Calculations on a F-on-O substitution in Ca3SbBO3 (P63/mmc) (under the most favorable growth conditions for the defect) with r²SCAN with HSE06 band edges (remark: further charges may be stable) yield a defect formation enthalpy with the Fermi energy at midgap of 1.68 eV. With HSE06 + spin-orbit coupling, we obtain for holes in KGeON (Pca21) a maximum S²σ/τ at 300 K of 7.3 ×10¹⁰ W/(m K² s), a maximum S²σ/τ at 600 K of 19 ×10¹⁰ W/(m K² s) and a maximum S²σ/τ at 900 K of 24 ×10¹⁰ W/(m K² s). Calculations on C21H14F2O2 (P-1) with r²SCAN+rVV10 yield a dNN(C–H) of 1.08 angstrom, a dNN(C–O) of 1.24 angstrom, a dNN(C–F) of 1.34 angstrom and a smallest carbon–carbon separation d_min of 1.35 angstrom. With MACE-MPA-0 (machine-learned potential), we obtain for Ag12Cu2Zn (Immm) a K0 of 85 GPa. Calculations on Ru6ZnAl5 (Immm) with r²SCAN yield a Ru 4d projected DOS at the Fermi level (states/eV per Ru atom) of 1.50, a Zn 3d projected DOS at the Fermi level (states/eV per Zn atom) of 0.081 and an Al 3p projected DOS at the Fermi level (states/eV per Al atom) of 0.17. Calculations on plutonium(III) chloride (R-3) with r²SCAN+rVV10 shifted to the HSE06 gap yield a refractive index in the long-wavelength limit of 1.72, an electronic contribution to the dielectric constant of 2.96, a 589 nm refractive index of 1.75, a long-wavelength refractive-index anisotropy of 0.087, a refractive-index anisotropy at 589 nm of 0.103 and a Vd of 35. Calculations on CsSrBiBr6 (P-31c) with TM (remark: doubtful: it includes the strain energy of another functional's geometry) yield an E_f of -1.65 eV per atom. Calculations on Pd4Zn3Al2 (C2/m) with r²SCAN yield a principal component of the electric field gradient at the aluminum site of 1.95 ×10²¹ V/m², an EFG asymmetry parameter η at the Al site of 0.09, a magnitude of CQ(Al) of 6.91 MHz and a highest NQR transition frequency for Al of 2.07 MHz.